DFT results

Compound & Space group & Theory & Electron-phonon coupling parameter λ$_{el}$-ph \\
\hline
Ga$_2$Mg & Cmcm, No. 63 & linear response in PBEsol & 0.94 \\
ThLa$_4$ & I4/m, No. 87 & linear response in PBEsol & 1.72 \\
PbPtCs & P2$_1$/m, No. 11 & linear response in PBEsol & 0.49 \\
Ti$_3$LuH$_8$ & Pm$\bar{3}$m, No. 221 & linear response in PBEsol & 0.29 \\
CuNb$_8$Ti$_2$ & I4/mmm, No. 139 & linear response in r2SCAN & 1.18 \\
Al$_3$AgMg$_3$Si$_2$ & P$\bar{6}$2m, No. 189 & linear response in PBEsol & 0.38 \\
SnAu$_3$Li$_2$ & P$\bar{3}$m1, No. 164 & linear response in r2SCAN & 0.70 \\
PtSrAs & P6$_3$/mmc, No. 194 & linear response in PBEsol & 0.82 \\